Calculated properties

[r2SCAN+rVV10] SrPbSnBr6 (space group P42nm): mean Bader charge (Sr) = 1.60 e, mean Bader charge (Pb) = 1.23 e, mean Bader charge (Sn) = 1.24 e, mean Bader charge (Br) = -0.68 e
[DFT (r2SCAN)] Au₂SbAs (space group R-3m): mean Bader charge (Au) = -0.38 e, mean Bader charge (Sb) = 0.65 e, mean Bader charge (As) = 0.10 e
[DFT (r2SCAN)] V2RhPt9 (space group P4/mmm): mean Bader charge (V) = 1.42 e, mean Bader charge (Rh) = 0.20 e, mean Bader charge (Pt) = -0.34 e
[DFT (r2SCAN)] HfRhAl (space group Pnma): mean Bader charge (Hf) = 1.60 e, mean Bader charge (Rh) = -3.10 e, mean Bader charge (Al) = 1.50 e
[DFT (r2SCAN)] Pd₈PtZn₂ (space group C2/m): mean Bader charge (Pd) = -0.11 e, mean Bader charge (Pt) = -0.39 e, mean Bader charge (Zn) = 0.62 e
[DFT (r2SCAN)] RbKPtC₂ (space group P3m1): mean Bader charge (Rb) = 0.79 e, mean Bader charge (K) = 0.81 e, mean Bader charge (Pt) = -0.38 e, mean Bader charge (C) = -0.61 e
[DFT (r2SCAN)] La₃Ir₂Si₄ (space group C2/m): mean Bader charge (La) = 1.57 e, mean Bader charge (Ir) = -2.01 e, mean Bader charge (Si) = -0.17 e
[DFT (r2SCAN)] Ag₂Ga₂SeS₃ (space group C2): mean Bader charge (Ag) = 0.42 e, mean Bader charge (Ga) = 1.27 e, mean Bader charge (Se) = -0.73 e, mean Bader charge (S) = -0.88 e